First-principles data

lanthanum palladium gold antimonide La2Pd4AuSb3 (C222), Bi_Sb (4-fold site), sublattice concentration 1/9 by r2SCAN => lattice parameter a 6.483 Å, b lattice parameter 6.539 Å, unit-cell parameter c 10.62 Å, doped-site bond distance d_avg, averaged over the 4 nearest neighbours 2.764 Å, relative change in volume per atom 0.623 %
lanthanum rhodium telluride La3RhTe2 (I4/mmm) by HSE06 (remark: without LO-TO splitting) => ω_max(Γ) 144 cm^-1
ScRhGa intermetallic (Pnma), with the lattice vectors of ScRhSi by r2SCAN => density of states within about 0.4 eV of the Fermi energy 0.592 states/eV per atom
CrNaP2Se6 (C2) by r2SCAN with spin–orbit coupling => MCA constant 0.042 MJ/m³, anisotropy energy E_ani 0.062 meV per magnetic atom, spin contribution to the magnetization 0.15 T
Na3LiMo2O8·6H2O (R3c) by r2SCAN shifted to the HSE06 gap => static refractive index n(0) 1.66, optical permittivity ε_opt 2.77, RI at 589 nm 1.69, optical birefringence (λ → ∞) 0.016, birefringence at 589 nm 0.017, Abbe no. 37
hafnium titanium palladium antimonide Hf2TiPd4Sb4 (I-42m) by r2SCAN => antimony 5s occupation number per atom 1.6, occupied Sb 5s band center relative to the valence band maximum -9.79 eV, antimony 5p occupation number per atom 3.7, occupied Sb 5p band center relative to the valence band maximum -3.10 eV
a-As14Te86 (at.%) by r2SCAN+rVV10 (remark: a learned potential made the glass; its conductivities tend to be high) => Cahill–Pohl κ_min at 300 K 0.22 W/m-K, glass-limit thermal conductivity from Cahill's formula for T ≫ Θ_D 0.23 W/m-K, v_L 2.11 km/s, transverse acoustic velocity 1.15 km/s
RhIrSe3 (R-3), no spin by r2SCAN+rVV10 => formation energy -0.42 eV/atom
Eu on GaAs(001) by r2SCAN => areal energy density of the interface -2.81 J/m²
triclinic SmBO3, Ge_B, Wyckoff site 2i, x = 0.02, y = 0.79, z = 0.24 by r2SCAN with HSE06 band edges (remark: further charges may be stable; 4f levels left out) => (+/−) thermodynamic transition level above the valence band edge 3.30 eV, (+/−) thermodynamic transition level below the conduction band edge 3.67 eV
ZrVSn intermetallic (P4/nmm) by r2SCAN => plasma energy 2.81 eV, r.m.s. Fermi speed 3.50 ×10⁵ m/s, interconnect figure of merit ρλ 23.0 ×10⁻¹⁶ Ω m², smallest principal plasma frequency 1.82 eV, largest principal plasma frequency 3.19 eV, product of resistivity and electron mean free path along the most favourable axis 18.0 ×10⁻¹⁶ Ω m²
ordered BeSn0.5Ge0.5P2 (I-4), CB electrons by HSE06 with spin–orbit coupling => Seebeck coefficient (1e+18 cm⁻³ doping, 600 K) -570 μV/K, Seebeck coefficient (1e+19 cm⁻³ doping, 600 K) -375 μV/K, Seebeck coefficient (1e+20 cm⁻³ doping, 600 K) -198 μV/K, Seebeck coefficient (1e+21 cm⁻³ doping, 600 K) -88 μV/K
calcium silver rhodium fluoride CaAg2RhF8 (P2/m) by HSE06 => highest Ag on-site moment magnitude within atom-centered spheres 0.31 μB, highest F on-site moment magnitude within atom-centered spheres 0.10 μB
scandium telluride Sc2Te3 (Immm) by r2SCAN+rVV10 => theoretical smallest valence-to-conduction band separation at the same k-point 0.86 eV
AuZnAl intermetallic (Fddd) by r2SCAN => volume 18.1 Å³ per atom
lanthanum magnesium gallium oxide LaMg2GaO5 (Cmcm) by r2SCAN => volume 11.2 Å³ per atom
Li2Rb2SiO4 (P-1) by r2SCAN => elastic constant C11 121 GPa, elastic constant C12 19.8 GPa, elastic constant C13 37.7 GPa, elastic constant C22 106 GPa, elastic constant C23 37.5 GPa, elastic constant C33 61.7 GPa
La5Ga2Sn5 (C2/m) by r2SCAN => DOS at the Fermi level 0.47 per eV per atom
NiRh4Al3 intermetallic (P4/mmm) by r2SCAN with spin–orbit coupling => Ni orbital moment for magnetization along the c axis 0.075 μB, Rh orbital moment for magnetization along the c axis 0.013 μB, orbital moment μ_L of Ni for spins parallel to the a axis 0.083 μB, orbital moment μ_L of Rh for spins parallel to the a axis 0.009 μB
Ba2NH (R-3m), H_i by HSE06 => (+/−) thermodynamic transition level above the valence band edge 1.72 eV, (+/−) thermodynamic transition level below the conduction band edge 0.26 eV
ZrTaCr intermetallic (Imma) by r2SCAN with spin–orbit coupling => MCA constant 5.68 MJ/m³, anisotropy energy E_ani 2.0 meV per magnetic atom
C32H30N4O4 (P-1) by r2SCAN+rVV10 => electron effective mass m* 15.00 mₑ
calcium iridium germanide CaIr2Ge2 (I4/mmm) by r2SCAN with spin–orbit coupling (remark: The undoped crystal's own electrons and holes change the coefficient by 10 μV/K or more up to 10²¹ per cm³ at 300 K, up to 10²¹ at 600 K and up to 10²¹ at 900 K, and the second set's often at heavier doping and lower temperature too. Those values, of which some even have their sign reversed, hang on the overlap, and on giving electrons and holes the same relaxation time) => Seebeck coefficient at zero doping and 300 K with 1/τ(E) ∝ DOS(E) -1 μV/K, Seebeck coefficient at zero doping and 600 K with 1/τ(E) ∝ DOS(E) -1 μV/K, Seebeck coefficient at zero doping and 900 K with 1/τ(E) ∝ DOS(E) -3 μV/K
SnCd31Se24S8 (P1) by HSEsol => theoretical SOC-corrected band gap 0.93 eV, ρ 5.48 g/cm3, decomposition energy (negative if stable) 18 meV/atom